DFT results

crystal  system  functional  remark  result
glassy Al0.4O0.6  S_O center, mean value for the sites sampled  HSE06 hybrid DFT  this method missed its lab check; a learned potential made the glass  vertical charge transition level above the VBM, charge +2 to +1 4.93 eV; E_CBM − ε_vert(+2→+1) 0.53 eV; vertical charge transition level above the VBM, charge +1 to 0 2.98 eV; E_CBM − ε_vert(+1→0) 2.48 eV
glassy Al0.5N0.5  vanadium atom occupying an Al site, mean value for the sites sampled  HSE06 hybrid DFT  this method missed its lab check in oxides; a learned potential made the glass; only 2 of 6 sites gave a value  vertical charge transition level above the VBM, charge +1 to +2 -0.02 eV; E_CBM − ε_vert(+1→+2) 3.56 eV; vertical charge transition level above the VBM, charge 0 to -1 3.86 eV; E_CBM − ε_vert(0→-1) -0.28 eV
glassy Ti0.3333O0.6667  F_i center, mean value for the sites sampled  HSE06 hybrid DFT  this method missed its lab check; a learned potential made the glass; only 3 of 6 sites gave a value  vertical charge transition level above the VBM, charge 0 to -1 2.60 eV; E_CBM − ε_vert(0→-1) 1.62 eV
glassy Zr0.3333O0.6667  Fe_Zr center, mean value for the sites sampled  HSE06 hybrid DFT  this method missed its lab check; a learned potential made the glass  vertical charge transition level above the VBM, charge -1 to -2 4.39 eV; E_CBM − ε_vert(-1→-2) 0.82 eV; vertical charge transition level above the VBM, charge -2 to -1 2.26 eV; E_CBM − ε_vert(-2→-1) 2.95 eV